Calculated properties

crystal  space group  method  result
Sc2CuSb4  P-4m2  r2SCAN  ΔE_hull 71 meV/atom; cohesive energy (E_coh) 3.73 eV per atom; D(EF) 0.37 per eV per atom; bare linear specific-heat coefficient γb 6.16 mJ/(mol K²); D_calc 6.57 g/cm^3; ΔHf (incl. SOC) -0.570 eV per atom
rhombohedral Sc-Ag-Au-Ga compound Sc4AgAuGa2  R-3m  r2SCAN  ΔE_hull 16 meV/atom; cohesive energy (E_coh) 4.14 eV per atom; D(EF) 0.53 per eV per atom; bare linear specific-heat coefficient γb 10.00 mJ/(mol K²); D_calc 6.70 g/cm^3; ΔHf (incl. SOC) -0.634 eV per atom
monoclinic Ba-Ag-In compound Ba6AgIn3  P21/m  r2SCAN  ΔE_hull 42 meV/atom; cohesive energy (E_coh) 2.62 eV per atom; D(EF) 0.65 per eV per atom; bare linear specific-heat coefficient γb 15.3 mJ/(mol K²); D_calc 5.27 g/cm^3
tetragonal Fe-Co-Ni compound Fe4Co4Ni5  I4/m  r2SCAN  ΔE_hull 82 meV/atom; cohesive energy (E_coh) 4.74 eV per atom; D(EF) 0.55 per eV per atom; bare linear specific-heat coefficient γb 16.9 mJ/(mol K²); D_calc 8.72 g/cm^3
tetragonal magnesium platinum germanide (MgPt4Ge2)  P42/mnm  r2SCAN  ΔE_hull 169 meV/atom; cohesive energy (E_coh) 5.05 eV per atom; D(EF) 0.49 per eV per atom; bare linear specific-heat coefficient γb 8.12 mJ/(mol K²); D_calc 13.38 g/cm^3; ΔHf (incl. SOC) -0.422 eV per atom
tetragonal Ca-Ni-Cu compound CaNi2Cu4  I4/mmm  r2SCAN  ΔE_hull 77 meV/atom; cohesive energy (E_coh) 3.87 eV per atom; D(EF) 0.51 per eV per atom; bare linear specific-heat coefficient γb 8.40 mJ/(mol K²); D_calc 7.36 g/cm^3
monoclinic indium chromium oxide (In2Cr3O8)  C2/m  r2SCAN  ΔE_hull 21 meV/atom; cohesive energy (E_coh) 5.05 eV per atom; D(EF) 0.35 per eV per atom; bare linear specific-heat coefficient γb 10.8 mJ/(mol K²); D_calc 5.90 g/cm^3
rhombohedral BiPtSi  R-3m  r2SCAN+rVV10  ΔE_hull 59 meV/atom; cohesive energy (E_coh) 4.89 eV per atom; D(EF) 0.31 per eV per atom; bare linear specific-heat coefficient γb 2.19 mJ/(mol K²); D_calc 11.16 g/cm^3; ΔHf (incl. SOC) -0.377 eV per atom
Ti2Co2Ir2GaAl  P-4m2  r2SCAN  ΔE_hull 0.0 meV/atom; cohesive energy (E_coh) 5.75 eV per atom; D(EF) 0.29 per eV per atom; bare linear specific-heat coefficient γb 5.52 mJ/(mol K²); D_calc 10.7 g/cm^3; ΔHf (incl. SOC) -0.806 eV per atom
cubic palladium tin arsenide (PdSnAs)  F-43m  r2SCAN  ΔE_hull 150 meV/atom; cohesive energy (E_coh) 3.62 eV per atom; D(EF) 0.58 per eV per atom; bare linear specific-heat coefficient γb 4.14 mJ/(mol K²); D_calc 7.92 g/cm^3; ΔHf (incl. SOC) -0.200 eV per atom
Hf4Nb2In3C3  C2/c  r2SCAN  ΔE_hull 0.0 meV/atom; cohesive energy (E_coh) 6.42 eV per atom; D(EF) 0.42 per eV per atom; bare linear specific-heat coefficient γb 11.9 mJ/(mol K²); D_calc 10.48 g/cm^3; ΔHf (incl. SOC) -0.731 eV per atom
orthorhombic lanthanum zinc germanide (La2Zn5Ge)  Cmcm  r2SCAN  ΔE_hull 0.0 meV/atom; cohesive energy (E_coh) 2.92 eV per atom; D(EF) 0.47 per eV per atom; bare linear specific-heat coefficient γb 8.96 mJ/(mol K²); D_calc 6.88 g/cm^3